Calculated properties

ScZrZn (P4/nmm, tetragonal) by PBEsol -> cell volume V (Z = 2) 118.9 Å³
Ti3O (P63/mmc) by r2SCAN -> cell volume V (Z = 2) 107.6 Å³
Ti$_{2}$MoSiGe$_{5}$ (C2, monoclinic) by PET-OMAD-S (machine-learned potential) -> cell volume V 268.6 Å³, number of atoms in the cell 18
SnSi$_{7}$ (R3, rhombohedral) by PET-OMat-S (machine-learned potential) -> cell volume V (hexagonal axes) 476.5 Å³, number of formula units Z 3
Cs3NaCr2Cl9 (P-3m1) by r2SCAN+U+rVV10 -> cell volume V 392.1 Å³, number of atoms in the cell 15
Tl$_{6}$MoO$_{12}$ (R$\bar{3}$, rhombohedral) by revPBE0 -> cell volume V (hexagonal axes) 776.0 Å³, number of atoms in the cell 57
MgSc$_{2}$Cd (P4/mmm, tetragonal) by PET-OMat-S (machine-learned potential) -> cell volume V (4 atoms) 90.27 Å³, volume per atom 22.57 Å³
Pb$_{2}$CoNbO$_{6}$ (Fm$\bar{3}$m, cubic) by HSE06 -> cell volume V 474.5 Å³, number of formula units Z 4
Na$_{4}$ZnAs$_{2}$ (R$\bar{3}$m, rhombohedral) by HSE06 -> cell volume V (hexagonal axes) 571.7 Å³, number of formula units Z 3
Bi4Se4TeS (C2/m) by rev-vdW-DF2 -> cell volume V 588.9 Å³, number of formula units Z 2, volume per atom 29.45 Å³
BaCuSi (P6$_{3}$/mmc, hexagonal) by r2SCAN -> cell volume V 151.0 Å³, number of atoms in the cell 6
ZrNiSi$_{3}$ (Cmmm, orthorhombic) by MACE-MPA-0 (machine-learned potential) -> cell volume V 306.1 Å³, number of formula units Z 4
CrPd$_{4}$ (I4/m, tetragonal) by PBEsol (remark: not the ground state) -> cell volume V (10 atoms) 142.9 Å³, volume per atom 14.29 Å³
BiZr$_{4}$N$_{2}$S (P$\bar{6}$m2, hexagonal) by r2SCAN -> cell volume V (8 atoms) 132.4 Å³
Li2SrCaCuPN4 (P21) by HSE06 -> cell volume V 247.4 Å³, number of formula units Z 2, volume per atom 12.37 Å³
Bi$_{2}$NiO$_{6}$ (P4$_{2}$/mnm, tetragonal) by r2SCAN -> cell volume V 225.7 Å³, number of formula units Z 2
Ti$_{2}$VIr$_{3}$ (P4/mmm, tetragonal) by PBEsol -> cell volume V (6 atoms) 85.36 Å³
CaHg$_{2}$Cd$_{2}$S$_{5}$ (Imm2, orthorhombic) by r2SCAN -> cell volume V 533.9 Å³, number of formula units Z 2
SbPS (P4/nmm) by rVV10 -> cell volume V 126.6 Å³, number of atoms in the cell 6, volume per atom 21.10 Å³
Mg$_{4}$CuAg (P4/mmm, tetragonal) by PBEsol -> cell volume V 109.2 Å³, number of atoms in the cell 6, volume per atom 18.20 Å³
TaNi$_{4}$ (I4/m, tetragonal) by PBE -> cell volume V 121.2 Å³, number of formula units Z 2
Pb$_{3}$HfSn$_{2}$S$_{9}$ (Cmmm, orthorhombic) by PET-MAD-S 1.6 (machine-learned potential) -> cell volume V 756.1 Å³, number of formula units Z 2, volume per atom 25.20 Å³
Rb2Pd3Se4 (Fmmm) by r2SCAN -> cell volume V (Z = 4) 989.3 Å³, volume per atom 27.48 Å³
NbMo (Cmmm, orthorhombic) by PBEsol -> cell volume V (Z = 2) 64.94 Å³
CuAl2 (I4/mmm) by vdW-DF-C09 -> cell volume V 86.98 Å³, number of atoms in the cell 6
BaCaAsCl (R3m, rhombohedral) by r2SCAN+rVV10 -> cell volume V (hexagonal axes, Z = 3) 372.1 Å³
Sc3AuO6 (P-1) by PBEsol -> cell volume V (10 atoms) 113.6 Å³, volume per atom 11.36 Å³
LaAu$_{2}$Al$_{3}$ (P6/mmm, hexagonal) by PBE -> cell volume V 120.0 Å³, number of formula units Z 1
Pd$_{2}$Pt$_{2}$Cu (R$\bar{3}$m, rhombohedral) by r2SCAN -> cell volume V (hexagonal axes, Z = 3) 217.1 Å³
MgCd$_{2}$S$_{3}$ (I$\bar{4}$m2, tetragonal) by vdW-DF-C09 -> cell volume V (12 atoms) 287.5 Å³, volume per atom 23.96 Å³
Ag$_{3}$TlTiS$_{4}$ (P$\bar{4}$3m, cubic) by vdW-DF-cx -> cell volume V (9 atoms) 224.3 Å³
zinc-blende ZnS (F$\bar{4}$3m, cubic) by PBE+D3 -> cell volume V (8 atoms) 155.6 Å³